Computed values

Task: estimate the r²SCAN+D4 result for CN$_2$S$_2$Cl$_2$ [No. 57].
Answer: volume of the unit cell (Z = 4) 538.2 Å³

Q: What does r²SCAN give for LiHCl$_2$ [No. 31]?
A: The unit cell volume (Z = 2) is 135.0 Å³.

Task: estimate the PET-OMAD-S+D3(BJ) (machine-learned potential) result for Ag2CdSiS4 [Pmn21].
Answer: unit cell volume (Z = 2) 332.5 Å³ and volume per atom 20.78 Å³

Task: estimate the r²SCAN0 result for HgZnTe$_2$ [No. 160].
Answer: conventional cell volume (hexagonal axes) 756.1 Å³, number of formula units Z 6 and volume per atom 31.50 Å³

Task: estimate the r²SCAN+U result for Ni2PtO4 [Cmmm].
Answer: unit cell volume 152.5 Å³ and number of atoms in the cell 14

Task: estimate the PBEsol result for CoAgCuAl [No. 47].
Answer: volume of the unit cell (4 atoms) 51.27 Å³ and volume per atom 12.82 Å³

Task: estimate the rSCAN result for Ba$_2$Mg$_2$SiGe [No. 26].
Answer: volume of the conventional unit cell (12 atoms) 340.4 Å³

Task: estimate the LDA result for wurtzite lithium fluoride.
Answer: unit cell volume (4 atoms) 38.65 Å³ and volume per atom 9.663 Å³

Task: estimate the r²SCAN+rVV10 result for CaMg$_4$CdP$_4$ [No. 164].
Answer: volume of the unit cell (Z = 1) 207.0 Å³ and volume per atom 20.70 Å³

Task: estimate the MACE-MPA-0 (machine-learned potential) result for Sc2InAlN4 [Pmm2].
Answer: unit-cell volume 88.84 Å³ and number of formula units Z 1

Task: estimate the r²SCAN result for Mn$_2$Cu$_3$Au$_4$ [No. 12].
Answer: unit cell volume 270.0 Å³, number of formula units Z 2 and volume per atom 15.00 Å³

Q: What does r²SCAN give for LiMg$_2$Ga [No. 225]?
A: The volume of the unit cell (16 atoms) is 289.6 Å³.

Q: What does r²SCAN+rVV10 give for ScI3Cl2 [C2/c]?
A: The conventional cell volume is 910.6 Å³ and the number of formula units Z is 4.

Q: What does HSE06 give for tricalcium divanadate [No. 14]?
A: The unit cell volume (26 atoms) is 420.2 Å³.

Task: estimate the r²SCAN result for CsRbNb$_2$O$_6$ [No. 2].
Answer: volume of the conventional unit cell (20 atoms) 353.4 Å³ and volume per atom 17.67 Å³

Q: What does r²SCAN give for Ca2TiWO6 [P21/c]?
A: The unit cell volume (Z = 2) is 230.8 Å³.